r2SCAN run on intermetallic Ni4Pd (Immm) finished: total spin moment per formula unit = 3.39 μB
rVV10 run on inverse Heusler CoFe2Si finished: total spin moment per formula unit = 4.95 μB